{"compound": "ZrSnGe", "space_group": "P-1", "method": "r2SCAN meta-GGA", "magnetic moment [μB per formula unit]": 0.00}
{"compound": "V4Ru5Pd", "space_group": "P4/mmm", "method": "r2SCAN meta-GGA", "magnetic moment [μB per formula unit]": 0.97}
{"compound": "ThCr2Si2-type RbCo2Se2", "space_group": "I4/mmm", "method": "r2SCAN+rVV10", "remark": "other calculations of this phase find no net moment", "magnetic moment [μB per formula unit]": 4.93}
{"compound": "CeHfN2", "space_group": "R-3m", "method": "r2SCAN meta-GGA", "remark": "the magnetic order is undecided", "magnetic moment [μB per formula unit]": 0.00}
{"compound": "WFePd14", "space_group": "P4/mmm", "method": "r2SCAN meta-GGA", "magnetic moment [μB per formula unit]": 4.43}
{"compound": "TaMnNiRh", "space_group": "I-4m2", "method": "HSE06 hybrid DFT", "remark": "doubtful: it relaxed to a cell whose proportions differ from the given one's by over 8%", "magnetic moment [μB per formula unit]": 0.00}
{"compound": "10H-SiC", "space_group": "P3m1", "method": "r2SCANh", "magnetic moment [μB per formula unit]": 0.00}
{"compound": "CdI2-type FeCl2", "method": "PW91", "remark": "other calculations of this phase find no net moment", "magnetic moment [μB per formula unit]": 4.00}